Task: estimate the r2SCAN+rVV10 with HSE06 band edges result for a film of cubic NbC(100) on perovskite GdScO3(001) (remark: this method failed a lab check: a barrier's change between two metals on one substrate; 4f levels left out).
Answer: n-type Schottky barrier height 2.73 eV and p-type Schottky barrier height 3.55 eV

Task: estimate the r2SCAN result for MgZrAuIn (Pmmm).
Answer: product of resistivity and electron mean free path along the least favourable axis 17.4 ×10⁻¹⁶ Ω m²

Q: What does r2SCAN give for rock-salt TbSe?
A: The reflectance at a wavelength of 450 nm is 20 %, the reflectance at a wavelength of 550 nm is 65 %, the reflectance at a wavelength of 633 nm is 80 % and the reflectance at a wavelength of 650 nm is 82 %.

Q: What does r2SCAN+rVV10 give for non-crystalline silicon-boron-hydrogen (53 at.% Si, 34 at.% B and 13 at.% H, density 2.191 g/cm³) (remark: a learned potential made the glass)?
A: The 300 K min. thermal conductivity (Cahill-Pohl) is 1.3 W m⁻¹ K⁻¹, the Cahill–Pohl κ_min in the high-temperature limit is 1.7 W m⁻¹ K⁻¹, the vL is 8.18 km/s and the shear-wave velocity VS is 4.79 km/s.